Simulation summary

In2Ga4PAs5 in Pmm2 by PET-MAD-S 1.6 (machine-learned potential) -> cell volume V 289.8 Å³, number of atoms in the cell 12
Ag2MnSiSe4 in Pmn2_1 by HSE06 -> cell volume V 403.7 Å³, number of atoms in the cell 16
AgPSe in Pnma by r2SCAN -> volume of the conventional unit cell (Z = 4) 272.6 Å³
KPtO6I in P312 by r²SCAN+D3(BJ)-ATM -> volume of the unit cell 138.2 Å³, number of atoms in the cell 9
Si7C6 in P222_1 by r2SCAN -> volume of the conventional unit cell 290.2 Å³, number of formula units Z 2, volume per atom 11.16 Å³
BaCuGe3 in I4mm by SevenNet-0 (machine-learned potential) -> conventional cell volume 217.7 Å³, number of atoms in the cell 10
Lu3InN4 in Pm-3m by r2SCAN -> cell volume 106.4 Å³, number of atoms in the cell 8
Ca2Co2In in C2 by PBE -> unit cell volume 426.8 Å³, number of atoms in the cell 20
La2PSb in P4/mmm by LDA+U -> unit cell volume 118.7 Å³, number of atoms in the cell 4
NbRu in P4/mmm by PBEsol -> cell volume (Z = 1) 30.89 Å³
LaAsO4 in I41/amd by PET-OMAD-S+D3(BJ) (machine-learned potential) -> volume of the conventional unit cell (24 atoms) 361.0 Å³
Sc6GeTe2Se3 in C2/m by r2SCAN -> unit cell volume 533.8 Å³, number of atoms in the cell 24, volume per atom 22.24 Å³
AlGa3P4 in Cm by LDA -> volume of the unit cell 316.5 Å³, number of formula units Z 2
PtPd3 in Cmmm by LDA -> cell volume V 114.2 Å³, number of formula units Z 2
chalcocyanite (copper sulfate) by PBEsol -> conventional cell volume (24 atoms) 270.1 Å³
antifluorite rubidium telluride by r2SCAN -> unit cell volume (Z = 4) 625.7 Å³